Simulation summary

r2SCAN+SOC gives holes in In2TeSe2 (space group C2/m) (remark: The undoped crystal's own electrons and holes change the coefficient by 10 μV/K or more up to 10¹⁸ per cm³ at 600 K and up to 10¹⁹ at 900 K, and the second set's often at heavier doping and lower temperature too. Those values, of which some even have their sign reversed, hang on the gap, and on giving electrons and holes the same relaxation time. r2SCAN usually makes a gap too narrow. HSE06 gives these bands a gap of 0.91 eV) a Seebeck coefficient at 900 K (doping 1e+18 per cm³) of -52 μV/K, a Seebeck coefficient at 900 K (doping 1e+19 per cm³) of 353 μV/K, a Seebeck coefficient at 900 K (doping 1e+20 per cm³) of 226 μV/K and a Seebeck coefficient at 900 K (doping 1e+21 per cm³) of 59 μV/K.